With DFT (r2SCAN), we obtain for potassium fluoroselenite (P2$_1$/m) an E$_{hull}$ of 0.0 meV per atom, an atomisation energy per atom of 3.64 eV/atom and a density of 3.06 g/cm³.
With DFT-PBEsol, we obtain for CoH$_3$Sc (Cmcm) a lattice constant a of 3.440 Å, a cell parameter along the b axis of 10.31 Å, a lattice parameter c of 4.223 Å, a density of 4.743 g/cm³, an average nearest-neighbor distance of 1.688 Å and a minimum distance between any two atoms of 1.541 Å.
Calculations on electrons in KInBr3 (P-3) with r²SCAN + spin-orbit coupling yield a maximum S²σ/τ at 300 K of 3.9 ×10¹⁰ W/(m K² s), a maximum S²σ/τ at 600 K of 8.0 ×10¹⁰ W/(m K² s) and a maximum S²σ/τ at 900 K of 9.3 ×10¹⁰ W/(m K² s).
With r²SCAN + spin-orbit coupling, we obtain for p-type carriers in BiO$_6$VZn$_2$ (P-1) a thermoelectric power (TEP) at 600 K with doping of 1e+18 per cubic centimetre of 794 μV K⁻¹, a thermoelectric power (TEP) at 600 K with doping of 1e+19 per cubic centimetre of 596 μV K⁻¹, a thermoelectric power (TEP) at 600 K with doping of 1e+20 per cubic centimetre of 398 μV K⁻¹ and a thermoelectric power (TEP) at 600 K with doping of 1e+21 per cubic centimetre of 204 μV K⁻¹.
Calculations on Sr2RhGa3 (P63/mmc) with DFT (r2SCAN) yield a shear modulus of 38.6 GPa, a Young's modulus of 94.8 GPa, a Poisson's ratio σ of 0.23, a density of 6.31 g/cm³, a bulk modulus of elasticity of 54.5 GPa and a universal anisotropy factor A$_U$ of 0.42.
Calculations on the (0 1 1) surface plane of MoNbO$_4$ (P-1) with DFT (r2SCAN) yield a surface energy σ of 1.62 J m⁻².
With hybrid DFT (HSE06), we obtain for P on In's site next to P on In's site in zinc-blende InP (F-43m) (remark: at or just beyond a band edge in HSE06) a (3+/2+) level relative to the valence band maximum of -0.04 eV and a (3+/2+) level's depth below the conduction band minimum of 1.40 eV.
With DFT (r2SCAN), we obtain for CsF$_6$HgNa (P3m1) a lowest zone-center optical phonon frequency (negative if imaginary) of -85.93 cm⁻¹.